Calculated properties

CuK2RbCs2Sb2 (R-3m), neutral Cu-site vacancy (V_Cu), 32-atom host supercell, chemical potentials taken from the elemental phases; DFT (LDA) (remark: doubtful: it includes the strain energy of another functional's geometry); formation energy 0.65 eV
InOF (Fddd), neutral O-site vacancy (V_O), O-rich regime; DFT (r2SCAN); formation energy 4.46 eV
Mg4BaGeSi2 (P4/mmm), neutral antisite Mg on the Si sublattice (Mg_Si), 32-atom host supercell, chemical potentials taken from the elemental phases; DFT (r2SCAN); formation energy 1.81 eV
Cu2YGe2 (I4/mmm), neutral Ge-site vacancy (V_Ge), Ge-rich regime; DFT (r2SCAN); formation energy 1.83 eV
Cr2Mo (P6_3/mmc), neutral antisite Cr on the Mo sublattice (Cr_Mo), supercell of 36 atoms, under chromium-rich conditions; r2SCAN+rVV10; formation energy 1.26 eV
RbSr2BiO5 (Immm), neutral Bi vacancy, Bi-rich; DFT (r2SCAN); formation energy 6.91 eV
YRu4Sn6 (I-42m), neutral Ru vacancy, Ru-rich; DFT (r2SCAN); formation energy 0.60 eV
ZnPd4Y2Si3 (P-4m2), neutral Si-site vacancy (V_Si) (5-fold site), 30-atom host supercell, chemical potentials taken from the elemental phases; optPBE-vdW (remark: doubtful: it includes the strain energy of another functional's geometry); formation energy 0.88 eV